DFT results

With r2SCAN+rVV10, we obtain for the YF3(111) (Pnma)/Nb(110) (Im-3m) interface (remark: this method missed its lab check) a film ε∞,zz (z along the surface normal) of 2.57.